{"formula": "Al2CS", "sg": "P-4m2", "case": "at 300 K", "xc": "r²SCAN", "lattice thermal conductivity κL in the a direction [W m-1 K-1]": 110, "lattice thermal conductivity along the b axis [W m-1 K-1]": 110, "lattice thermal conductivity along the c axis [W m-1 K-1]": 67}
{"formula": "Zn2GaO2N", "sg": "Cmc21, orthorhombic", "case": "calculated at 300 K", "xc": "r²SCAN", "κL [W m-1 K-1]": 37, "isotopically pure lattice thermal conductivity [W m-1 K-1]": 39, "lattice thermal conductivity including grain-boundary scattering (100 nm grains) [W m-1 K-1]": 14, "lattice component of thermal diffusivity [mm²/s]": 13, "CV/V [MJ/(m³ K)]": 2.73, "heat-capacity-weighted mean anharmonic linewidth relative to frequency (%)": 1.0}
{"formula": "Li2SrGeS4", "sg": "I-42m, tetragonal", "case": "calculated at 300 K", "xc": "r²SCAN", "κL [W m-1 K-1]": 3.3, "isotopically pure lattice thermal conductivity [W m-1 K-1]": 3.4, "lattice thermal conductivity including grain-boundary scattering (100 nm grains) [W m-1 K-1]": 2.5, "lattice component of thermal diffusivity [mm²/s]": 1.9, "CV/V [MJ/(m³ K)]": 1.74, "heat-capacity-weighted mean anharmonic linewidth relative to frequency (%)": 2.1}
{"formula": "AgCuIn2Te2Se2", "sg": "C2, monoclinic", "case": "calculated at 300 K", "xc": "r2SCAN+rVV10", "κL [W m-1 K-1]": 2.1, "isotopically pure lattice thermal conductivity [W m-1 K-1]": 2.1, "lattice thermal conductivity including grain-boundary scattering (100 nm grains) [W m-1 K-1]": 1.2, "lattice component of thermal diffusivity [mm²/s]": 1.5, "CV/V [MJ/(m³ K)]": 1.40, "heat-capacity-weighted mean anharmonic linewidth relative to frequency (%)": 3.6}
{"formula": "EuIr2P2", "sg": "P3221, trigonal", "case": "calculated at 600 K", "xc": "r²SCAN", "κL [W m-1 K-1]": 2.7, "isotopically pure lattice thermal conductivity [W m-1 K-1]": 2.7, "lattice thermal conductivity including grain-boundary scattering (100 nm grains) [W m-1 K-1]": 2.0, "lattice component of thermal diffusivity [mm²/s]": 1.2, "CV/V [MJ/(m³ K)]": 2.20, "heat-capacity-weighted mean anharmonic linewidth relative to frequency (%)": 1.3}
{"formula": "polar LiOsO3", "case": "calculated at 600 K", "xc": "r²SCAN", "lattice thermal conductivity κL in the a direction [W m-1 K-1]": 7.0, "lattice thermal conductivity along the b axis [W m-1 K-1]": 7.0, "lattice thermal conductivity along the c axis [W m-1 K-1]": 9.6}
{"formula": "La2YScO6", "sg": "P21/c, monoclinic", "case": "calculated at 300 K", "xc": "r²SCAN", "κL [W m-1 K-1]": 2.7, "isotopically pure lattice thermal conductivity [W m-1 K-1]": 2.7, "lattice thermal conductivity including grain-boundary scattering (100 nm grains) [W m-1 K-1]": 2.0, "lattice component of thermal diffusivity [mm²/s]": 1.1, "CV/V [MJ/(m³ K)]": 2.40, "heat-capacity-weighted mean anharmonic linewidth relative to frequency (%)": 3.5}
{"formula": "Be2SeS", "sg": "I-42d, tetragonal", "case": "calculated at 600 K", "xc": "r²SCAN", "κL [W m-1 K-1]": 24, "isotopically pure lattice thermal conductivity [W m-1 K-1]": 27, "lattice thermal conductivity including grain-boundary scattering (100 nm grains) [W m-1 K-1]": 11, "lattice component of thermal diffusivity [mm²/s]": 10, "CV/V [MJ/(m³ K)]": 2.44, "heat-capacity-weighted mean anharmonic linewidth relative to frequency (%)": 0.87}
{"formula": "Zn3Sn2O7", "sg": "Cmc21, orthorhombic", "case": "calculated at 300 K", "xc": "r²SCAN", "κL [W m-1 K-1]": 5.9, "isotopically pure lattice thermal conductivity [W m-1 K-1]": 6.0, "lattice thermal conductivity including grain-boundary scattering (100 nm grains) [W m-1 K-1]": 3.6, "lattice component of thermal diffusivity [mm²/s]": 2.0, "CV/V [MJ/(m³ K)]": 2.92, "heat-capacity-weighted mean anharmonic linewidth relative to frequency (%)": 2.1}
{"formula": "BaCa3Ge2", "sg": "Pmc21, orthorhombic", "case": "calculated at 300 K", "xc": "r²SCAN", "κL [W m-1 K-1]": 0.84, "isotopically pure lattice thermal conductivity [W m-1 K-1]": 0.85, "lattice thermal conductivity including grain-boundary scattering (100 nm grains) [W m-1 K-1]": 0.71, "lattice component of thermal diffusivity [mm²/s]": 0.65, "CV/V [MJ/(m³ K)]": 1.30, "heat-capacity-weighted mean anharmonic linewidth relative to frequency (%)": 3.4}
{"formula": "VSbO4", "sg": "P21/c, monoclinic", "case": "calculated at 300 K", "xc": "r²SCAN", "lattice thermal conductivity κL in the a direction [W m-1 K-1]": 27, "lattice thermal conductivity along the b axis [W m-1 K-1]": 26, "lattice thermal conductivity along the c axis [W m-1 K-1]": 32}
{"formula": "Cu2ZnGeSe2S2", "sg": "Fmm2, orthorhombic", "case": "calculated at 600 K", "xc": "r²SCAN", "κL [W m-1 K-1]": 2.9, "isotopically pure lattice thermal conductivity [W m-1 K-1]": 2.9, "lattice thermal conductivity including grain-boundary scattering (100 nm grains) [W m-1 K-1]": 1.7, "lattice component of thermal diffusivity [mm²/s]": 1.4, "CV/V [MJ/(m³ K)]": 2.02, "heat-capacity-weighted mean anharmonic linewidth relative to frequency (%)": 5.7}